BaCu2GeS4 (P3121) / perturbation theory (r2SCAN) / electronic permittivity, as AMSET was given it: 7.0
potassium tetrabromoindate (Pnna) / perturbation theory (r2SCAN) / electronic permittivity, as AMSET was given it: 3.0
ZnAlON (Pmc2₁) / perturbation theory (r2SCAN) / electronic permittivity, as AMSET was given it: 4.2
Ga₄Sb₃As (I4̄2m) / perturbation theory (r2SCAN) / electronic permittivity, as AMSET was given it: 14.5